Crystal	Space group	Theory	Calculated least direct gap [eV]
Si2H6BrCl	No. 2	r2SCAN+D4	5.63
LuIrF6	R-3	HSE06	4.68
strontium copper platinum oxide SrCuPt2O6	No. 65	r²SCAN	0.39
strontium palladium sulfide SrPdS2	No. 63	r2SCAN+rVV10	0.52
UO2Cl	No. 63	r²SCAN	1.03
NbSe2Br2	C2/m	HSE06	1.56
chromium titanium oxide Cr2TiO5	No. 15	HSE06	3.22
CsRb3NaH5	R3m	HSE06	3.54
Ag2PbSeI2	No. 160	HSE06	1.21
Cs2Po	No. 225	HSE06	2.61
magnesium mercury cadmium telluride MgHgCd2Te4	No. 5	HSE06	1.90
SeO2	Pmc21	HSE06	4.92
Cs2HgI2F2	I4/mmm	HSE06	3.26
silicon(IV) fluoride (SiF4)	No. 217	HSE06	10.73
rubidium thallium gold sulfide Rb2TlAuS2	No. 15	HSE06	2.55
LaYNiMnO6	No. 4	r²SCAN	2.17